When Ti3H5Se8 (P-1, triclinic) is calculated with r2SCAN+D4, the conventional cell volume is 320.2 Å³, the number of atoms in the cell is 16 and the volume per atom is 20.01 Å³. When MnSi2B2O8 (P-1, triclinic) is calculated with r2SCAN+U, the unit cell volume is 258.2 Å³ and the number of formula units Z is 2. When half-Heusler NbRuSb (F-43m) is calculated with PET-OMAD-S (machine-learned potential), the unit-cell volume (12 atoms) is 229.5 Å³ and the volume per atom is 19.13 Å³. We ran r2SCAN+rVV10 on Sc4BiSb3 (Pm-3m, cubic) and found that its cell volume V is 204.5 Å³ and its number of atoms in the cell is 8. When Pd4AgGaP (P4/mmm) is calculated with HSE06, the volume of the unit cell (Z = 1) is 106.1 Å³. When BaSrZrTiO6 (P42/m, tetragonal) is calculated with rigid-ion Morse (force field) (remark: doubtful), the cell volume (20 atoms) is 268.5 Å³. We ran PET-OMat-S (machine-learned potential) on FeCo3Se8 (R-3, rhombohedral) and found that its conventional cell volume (hexagonal axes, 36 atoms) is 595.8 Å³ and its volume per atom is 16.55 Å³. We ran PBEsol on Hf2MoRu3Si3 (Amm2) and found that its unit-cell volume (Z = 2) is 265.6 Å³. We ran r²SCAN on Na6OCl4 (R-3c, rhombohedral) and found that its unit cell volume (hexagonal axes, 66 atoms) is 1368 Å³. When CdZnSSe (P3m1) is calculated with PBEsol, the conventional cell volume (4 atoms) is 94.32 Å³. We ran PET-OMAD-S (machine-learned potential) on Hf2PdTe6 (R-3, rhombohedral) and found that its unit-cell volume (hexagonal axes) is 753.1 Å³ and its number of formula units Z is 3. We ran r²SCAN on Ba8CaTe3O18 (P-3, trigonal) and found that its cell volume V is 491.7 Å³ and its number of formula units Z is 1. When TbSc2Ni3Sb3 (Imm2, orthorhombic) is calculated with r²SCAN, the unit-cell volume is 351.2 Å³ and the number of atoms in the cell is 18. We ran MS2 on Nb3B2 (P4/mbm, tetragonal) and found that its cell volume V (10 atoms) is 125.7 Å³ and its volume per atom is 12.57 Å³. When BaCaAs2 (P-62m, hexagonal) is calculated with r2SCAN+rVV10, the unit cell volume is 371.9 Å³ and the number of formula units Z is 3. We ran optB88-vdW on FeMoO4Cl (P4/nmm, tetragonal) (remark: not the ground state) and found that its unit cell volume (Z = 2) is 239.6 Å³. When Y2VPO8 (I-4m2, tetragonal) is calculated with r²SCAN, the volume of the unit cell (Z = 2) is 304.3 Å³. We ran HSE06 on VPt3 (Pmmn, orthorhombic) and found that its unit-cell volume is 115.5 Å³ and its number of formula units Z is 2. When ε-gallium monotelluride (P-6m2, hexagonal) is calculated with MACE-MPA-0+D3(BJ) (machine-learned potential), the unit-cell volume is 231.9 Å³, the number of atoms in the cell is 8 and the volume per atom is 28.99 Å³. We ran r²SCAN on Zn2Ga2O5 (R3m, rhombohedral) and found that its volume of the conventional unit cell (hexagonal axes, Z = 3) is 295.1 Å³. We ran PBE on Tl-1201 (Sr2CuTlO5) (P4/mmm, tetragonal) and found that its unit cell volume (Z = 1) is 127.6 Å³ and its volume per atom is 14.18 Å³. We ran HSE06 on MgCd2Hg2Te5 (Imm2, orthorhombic) and found that its unit-cell volume is 700.4 Å³ and its number of formula units Z is 2. When Ta3Nb2Au (Cmmm) is calculated with PBEsol, the unit-cell volume is 208.0 Å³ and the number of formula units Z is 2. When delafossite copper(I) gallium oxide (R-3m, rhombohedral) is calculated with r²SCAN, the unit cell volume (hexagonal axes, Z = 3) is 130.7 Å³.